First-principles data

* Sn2Pd4YCa (space group #187): r2SCAN E_hull 11 meV atom⁻¹, cohesive energy 4.47 eV/atom, electronic DOS g(EF) 0.49 per eV per atom, unrenormalised electronic heat capacity coefficient 9.28 mJ/(mol K²), mass per unit volume 8.05 g/cc, energy of formation including the spin-orbit interaction -0.824 eV/atom
* FeZr3 (space group #71): r2SCAN E_hull 114 meV atom⁻¹, cohesive energy 5.39 eV/atom, electronic DOS g(EF) 0.85 per eV per atom, unrenormalised electronic heat capacity coefficient 8.04 mJ/(mol K²), mass per unit volume 6.85 g/cc
* La4BBr5 (space group #12): r2SCAN+rVV10 E_hull 25 meV atom⁻¹, cohesive energy 4.73 eV/atom, electronic DOS g(EF) 0.49 per eV per atom, unrenormalised electronic heat capacity coefficient 11.7 mJ/(mol K²), mass per unit volume 5.05 g/cc
* La2Pd3PtSi4 (space group P-4m2): r2SCAN E_hull 45 meV atom⁻¹, cohesive energy 5.44 eV/atom, electronic DOS g(EF) 0.51 per eV per atom, unrenormalised electronic heat capacity coefficient 11.9 mJ/(mol K²), mass per unit volume 8.20 g/cc, energy of formation including the spin-orbit interaction -0.983 eV/atom
* CuY3 (space group #123): r2SCAN E_hull 59 meV atom⁻¹, cohesive energy 4.13 eV/atom, electronic DOS g(EF) 0.92 per eV per atom, unrenormalised electronic heat capacity coefficient 8.72 mJ/(mol K²), mass per unit volume 5.02 g/cc
* HoPdZn (space group P-62m): r2SCAN E_hull 13 meV atom⁻¹, electronic DOS g(EF) 0.68 per eV per atom, unrenormalised electronic heat capacity coefficient 4.80 mJ/(mol K²), mass per unit volume 9.77 g/cc
* CuPdRhHf (space group #216): r2SCAN E_hull 91 meV atom⁻¹, cohesive energy 5.56 eV/atom, electronic DOS g(EF) 0.50 per eV per atom, unrenormalised electronic heat capacity coefficient 4.68 mJ/(mol K²), mass per unit volume 12.4 g/cc, energy of formation including the spin-orbit interaction -0.617 eV/atom
* ZrScY2O (space group #123): r2SCAN E_hull 143 meV atom⁻¹, cohesive energy 5.31 eV/atom, electronic DOS g(EF) 0.68 per eV per atom, unrenormalised electronic heat capacity coefficient 8.00 mJ/(mol K²), mass per unit volume 5.08 g/cc
* ZrGd3O (space group #221): r2SCAN E_hull 122 meV atom⁻¹, cohesive energy 5.24 eV/atom, electronic DOS g(EF) 0.86 per eV per atom, unrenormalised electronic heat capacity coefficient 10.15 mJ/(mol K²), mass per unit volume 8.14 g/cc
* Ni8Co (space group #139): r2SCAN E_hull 95 meV atom⁻¹, cohesive energy 4.57 eV/atom, electronic DOS g(EF) 1.01 per eV per atom, unrenormalised electronic heat capacity coefficient 21.42 mJ/(mol K²), mass per unit volume 9.13 g/cc
* GaZnTa4C2 (space group #187): r2SCAN E_hull 44 meV atom⁻¹, cohesive energy 6.93 eV/atom, electronic DOS g(EF) 0.32 per eV per atom, unrenormalised electronic heat capacity coefficient 6.00 mJ/(mol K²), mass per unit volume 12.89 g/cc, energy of formation including the spin-orbit interaction -0.515 eV/atom
* Ti5Ta5Ge6 (space group Amm2): r2SCAN E_hull 16 meV atom⁻¹, cohesive energy 5.97 eV/atom, electronic DOS g(EF) 0.67 per eV per atom, unrenormalised electronic heat capacity coefficient 25.1 mJ/(mol K²), mass per unit volume 10.21 g/cc, energy of formation including the spin-orbit interaction -0.571 eV/atom
* CaAg2Cs3Br9 (space group #164): r2SCAN+rVV10 E_hull 40 meV atom⁻¹, cohesive energy 3.06 eV/atom, electronic DOS g(EF) 0.27 per eV per atom, unrenormalised electronic heat capacity coefficient 9.6 mJ/(mol K²), mass per unit volume 4.64 g/cc
* Y2RhAl4Ge2 (space group I4/mmm): r2SCAN E_hull 0.0 meV atom⁻¹, cohesive energy 4.81 eV/atom, electronic DOS g(EF) 0.22 per eV per atom, unrenormalised electronic heat capacity coefficient 4.59 mJ/(mol K²), mass per unit volume 5.17 g/cc
* RhPt2CuO6 (space group #65): r2SCAN E_hull 81 meV atom⁻¹, cohesive energy 4.44 eV/atom, electronic DOS g(EF) 0.35 per eV per atom, unrenormalised electronic heat capacity coefficient 8.3 mJ/(mol K²), mass per unit volume 9.77 g/cc, energy of formation including the spin-orbit interaction -0.680 eV/atom
* Ta2V2Mo3 (space group C2/m): r2SCAN E_hull 85 meV atom⁻¹, cohesive energy 6.11 eV/atom, electronic DOS g(EF) 0.82 per eV per atom, unrenormalised electronic heat capacity coefficient 13.58 mJ/(mol K²), mass per unit volume 11.45 g/cc, energy of formation including the spin-orbit interaction -0.096 eV/atom
* Ga5Ba5As (space group #187): r2SCAN E_hull 42 meV atom⁻¹, cohesive energy 3.16 eV/atom, electronic DOS g(EF) 0.24 per eV per atom, unrenormalised electronic heat capacity coefficient 6.3 mJ/(mol K²), mass per unit volume 5.65 g/cc
* Al2Pd5Ba (space group #71): r2SCAN E_hull 71 meV atom⁻¹, cohesive energy 4.43 eV/atom, electronic DOS g(EF) 0.28 per eV per atom, unrenormalised electronic heat capacity coefficient 5.20 mJ/(mol K²), mass per unit volume 8.12 g/cc
* BiMn7O12 (space group Cm): r2SCAN+U E_hull 32 meV atom⁻¹, electronic DOS g(EF) 0.13 per eV per atom, unrenormalised electronic heat capacity coefficient 6.0 mJ/(mol K²), mass per unit volume 6.20 g/cc, energy of formation including the spin-orbit interaction -1.894 eV/atom
* ordered LaSb0.25As0.5P0.25 (space group #10): r2SCAN+rVV10 E_hull 34 meV atom⁻¹, cohesive energy 5.39 eV/atom, electronic DOS g(EF) 0.03 per eV per atom, unrenormalised electronic heat capacity coefficient 0.16 mJ/(mol K²), mass per unit volume 5.87 g/cc, energy of formation including the spin-orbit interaction -1.722 eV/atom
* VK6P4 (space group #186): r2SCAN+rVV10 E_hull 22 meV atom⁻¹, cohesive energy 2.77 eV/atom, electronic DOS g(EF) 0.88 per eV per atom, unrenormalised electronic heat capacity coefficient 22.9 mJ/(mol K²), mass per unit volume 2.01 g/cc
* ThCe2Cs3S6 (space group #12): r2SCAN+rVV10 E_hull 12 meV atom⁻¹, cohesive energy 5.06 eV/atom, electronic DOS g(EF) 0.59 per eV per atom, unrenormalised electronic heat capacity coefficient 16.7 mJ/(mol K²), mass per unit volume 4.92 g/cc, energy of formation including the spin-orbit interaction -2.070 eV/atom
* Nb3Ir2In3 (space group P-62m): r2SCAN E_hull 53 meV atom⁻¹, cohesive energy 5.42 eV/atom, electronic DOS g(EF) 0.53 per eV per atom, unrenormalised electronic heat capacity coefficient 10.08 mJ/(mol K²), mass per unit volume 11.41 g/cc, energy of formation including the spin-orbit interaction -0.325 eV/atom
* CuRhBaSb2 (space group #129): r2SCAN E_hull 24 meV atom⁻¹, cohesive energy 3.98 eV/atom, electronic DOS g(EF) 0.45 per eV per atom, unrenormalised electronic heat capacity coefficient 5.25 mJ/(mol K²), mass per unit volume 7.73 g/cc, energy of formation including the spin-orbit interaction -0.687 eV/atom
* BiMnAs2O8 (space group #44): r2SCAN E_hull 169 meV atom⁻¹, cohesive energy 4.20 eV/atom, electronic DOS g(EF) 0.25 per eV per atom, unrenormalised electronic heat capacity coefficient 7.0 mJ/(mol K²), mass per unit volume 5.92 g/cc, energy of formation including the spin-orbit interaction -1.322 eV/atom
* Ni4Cu3CaO12 (space group #204): r2SCAN+U E_hull 42 meV atom⁻¹, electronic DOS g(EF) 0.19 per eV per atom, unrenormalised electronic heat capacity coefficient 9.0 mJ/(mol K²), mass per unit volume 5.94 g/cc
* FeLa3Ge2 (space group #62): r2SCAN E_hull 122 meV atom⁻¹, cohesive energy 4.67 eV/atom, electronic DOS g(EF) 0.56 per eV per atom, unrenormalised electronic heat capacity coefficient 7.98 mJ/(mol K²), mass per unit volume 6.34 g/cc
* Zn3ScLa2 (space group #194): r2SCAN E_hull 88 meV atom⁻¹, cohesive energy 2.98 eV/atom, electronic DOS g(EF) 0.91 per eV per atom, unrenormalised electronic heat capacity coefficient 12.84 mJ/(mol K²), mass per unit volume 6.25 g/cc
* Ta4CTe5 (space group #12): r2SCAN E_hull 60 meV atom⁻¹, cohesive energy 5.52 eV/atom, electronic DOS g(EF) 0.32 per eV per atom, unrenormalised electronic heat capacity coefficient 7.5 mJ/(mol K²), mass per unit volume 9.72 g/cc, energy of formation including the spin-orbit interaction -0.434 eV/atom
* Zn12InAl6 (space group R-3m): r2SCAN E_hull 107 meV atom⁻¹, cohesive energy 2.08 eV/atom, electronic DOS g(EF) 0.35 per eV per atom, unrenormalised electronic heat capacity coefficient 15.4 mJ/(mol K²), mass per unit volume 5.46 g/cc
* Hf4C2SbP (space group #187): r2SCAN E_hull 62 meV atom⁻¹, cohesive energy 6.86 eV/atom, electronic DOS g(EF) 0.48 per eV per atom, unrenormalised electronic heat capacity coefficient 9.04 mJ/(mol K²), mass per unit volume 11.4 g/cc, energy of formation including the spin-orbit interaction -1.032 eV/atom
* Ga7Au3Yb (space group #167): r2SCAN E_hull 8 meV atom⁻¹, cohesive energy 3.30 eV/atom, electronic DOS g(EF) 0.47 per eV per atom, unrenormalised electronic heat capacity coefficient 12.1 mJ/(mol K²), mass per unit volume 10.34 g/cc, energy of formation including the spin-orbit interaction -0.403 eV/atom